Computed values

crystal; symmetry; case; functional; remark; result
ClH2O2Tm(100) surface; P2_1/m, monoclinic; O termination above H; r²SCAN+rVV10; -; outward relaxation of surface O atoms relative to the slab center -0.01 angstrom
scandium zirconate; R3, rhombohedral; -; HSE06; -; "calculated smallest valence-to-conduction band separation at the same k-point 5.85 eV; density 4.87 g/cm^3; decomposition energy ΔEd (compound minus competing phases) 14 meV/atom"
a-Al25Ta10.7O64.3; -; -; r²SCAN with HSE06's shift; a learned potential made the glass; "calculated optical band gap (Tauc) 4.967 eV; index of refraction at 633 nm 1.844"
Sr9Sn3O2; P-3m1; (01-12) surface, ending in half a plane of Sr over Sr3Sn3O2, from the bulk band edges; HSE06; -; E_vac − E_CBM 1.7 eV
Rh5CuZn4 intermetallic; P4/mmm, tetragonal; -; r²SCAN; -; "interband ε2 at 0.5 eV 82; interband ε2 at 0.75 eV 32; interband ε2 at 1 eV 18; interband ε2 at 1.25 eV 13; interband ε2 at 1.5 eV 11; interband ε2 at 2 eV 12"
Ag4P2S7; C2/c, monoclinic; hole-type charge carriers; HSE06 + spin-orbit coupling; -; "Seebeck coefficient α for a doping density of 1e+18/cm³ at 300 K 598 μV K⁻¹; Seebeck coefficient α for a doping density of 1e+19/cm³ at 300 K 400 μV K⁻¹; Seebeck coefficient α for a doping density of 1e+20/cm³ at 300 K 208 μV K⁻¹; Seebeck coefficient α for a doping density of 1e+21/cm³ at 300 K 51 μV K⁻¹"
CuInSTe2Zr; Cmcm, orthorhombic; -; r²SCAN; -; "In quadrupolar coupling magnitude 92.5 MHz; highest In NQR frequency 15.3 MHz; Vzz at the Zr nucleus -2.78 ×10²¹ V/m²; asymmetry parameter of the electric field gradient at Zr 0.35; Zr quadrupolar coupling magnitude 11.8 MHz; highest Zr NQR frequency 3.47 MHz"
hexagonal lanthanum oxide; -; diffusion of the F(O)-V(O) complex, q = +1; RPA+ on r²SCAN's orbitals; "At the highest saddle the closed shell isn't the lowest electronic state; In r2SCAN a state with 2 unpaired electrons is lower at the lowest form or the saddle, and no path was calculated in it; r2SCAN's gap at that k-point is only 0.42 eV in one structure, and the RPA is unsure at small gaps; this method missed its lab check"; barrier height for (0 0 1) in-plane migration 2.03 eV
cesium uranium tungsten oxide Cs2U2W2O13; P-1, triclinic; -; HSE06; -; "calculated smallest valence-to-conduction band separation at the same k-point 3.94 eV; calculated SOC-corrected band gap 3.70 eV; calculated lowest direct bandgap including spin-orbit interaction 3.74 eV"
Fr2ZnPb intermetallic; Cmcm, orthorhombic; -; r²SCAN; -; "average volume of francium atoms by Bader partitioning 50.2 Å^3; average volume of zinc atoms by Bader partitioning 33.1 Å^3; average volume of lead atoms by Bader partitioning 56.0 Å^3"
BCuSSe(110) surface; I2_12_12_1, orthorhombic; Se termination above CuB, from the bulk band edges; r²SCAN; -; surface ionization potential 5.1 eV
Cl6F2Ni; C2/m, monoclinic; -; r²SCAN; -; average spin moment per Ni atom including induced moments 1.74 μ_B
C9H11ClCuN6; Pmn2_1, orthorhombic; -; r²SCAN+rVV10; -; "energy above hull (E_hull) 191 meV/atom; E_coh per atom 4.71 eV per atom; density 1.74 g/cm^3"
C2GaSTi4(11-20) surface; P-6m2, hexagonal; 7.8 Å thick; SOGGA; -; calculated bandgap energy 0.0 eV
Rb2In2As2O; C2/m; at 300 K; r²SCAN+rVV10; -; "lattice thermal conductivity along the a axis 2.5 W m⁻¹ K⁻¹; LTC along the b-axis 2.5 W m⁻¹ K⁻¹; c-axis lattice thermal conductivity 1.2 W m⁻¹ K⁻¹"
AsGa2In2Sb3; Pmm2, orthorhombic; -; SevenNet-0 (machine-learned potential); -; "modulus of rigidity (Hill average) 14.76 GPa; aggregate Young's modulus Y (VRH) 39.40 GPa; ν_VRH 0.335; hardness (Vickers, empirical estimate) 2.229 GPa; polycrystalline P-wave velocity 3.337 km/s; transverse sound velocity vt of the polycrystalline aggregate 1.663 km/s"
YAu8Sc7S16; Pm; -; r²SCANh, of the electrons alone, at long wavelengths; -; "linear birefringence 0.374; refractive index n 2.763"
Ca4FeMg3O24Si8; P1, triclinic; -; r²SCAN+U; -; "elastic shear modulus 67.9 GPa; Young's modulus (Y) 170 GPa; Poisson's ratio 0.25; density 3.37 g/cm^3; B 111 GPa; universal anisotropy 0.42"
PSScSe3; P-1, triclinic; -; r²SCAN+rVV10; -; "Vzz at the S nucleus 17.5 ×10²¹ V/m²; asymmetry parameter of the electric field gradient at S 0.11; S quadrupolar coupling magnitude 29.3 MHz; highest S NQR frequency 14.7 MHz"
magnesium zinc oxide Mg2Zn3O5; I-4m2, tetragonal; -1% (001) biaxial strain; HSE06+BSE; -; "binding energy Eb of the lowest-energy direct exciton 0.478 eV; lowest bright exciton energy 2.635 eV; index of refraction n at a wavelength of 589 nm accounting for electron-hole attraction 2.053"
Sr2Ni2Cu intermetallic; Immm, orthorhombic; -; r²SCAN; -; "absorption cross section per unit volume of a small sphere in water from 400 to 700 nm 20 μm²/μm³; absorption cross section per unit volume of a small sphere in water from 700 to 1350 nm 6.4 μm²/μm³"
2H-MoSSe; P6_3mc, hexagonal; ultrathin sheet, layer number N = 1; PET-OMat-S+D3(BJ) (machine-learned potential); -; cleaving energy 0.5 J/m²
strontium tungsten sulfide SrWS4; I4_1/a, tetragonal; -; PBEsol; -; formation energy per atom -1.0 eV per atom
potassium technetium fluoride KTcF8; P4/nmm, tetragonal; -; r²SCAN; -; "energy above hull (E_hull) 0.0 meV/atom; E_coh per atom 3.63 eV per atom; density 3.65 g/cm^3"